Computed values

Cs3NaAg2As2 (cesium sodium silver arsenide) [Pm] was studied in r²SCAN+rVV10, where its formation energy equals -0.44 eV per atom.